Computed values

[PET-MAD-S 1.6 (machine-learned potential)] Pd5InGe (P4/mmm), Au substituting for Pd (12-fold site), 1 in 20: substitutional energy = 0.41 eV
[r2SCAN+rVV10] ordered Sn0.5Ge0.5Se2 (I-4): shear modulus of elasticity = 12 GPa, tensile modulus = 30 GPa